Simulation summary

formula, space group, theory, unit-cell volume [Å³], number of atoms in the cell
orthorhombic Ti4PbSn, #38, DFT-r2SCAN, 223.2, 12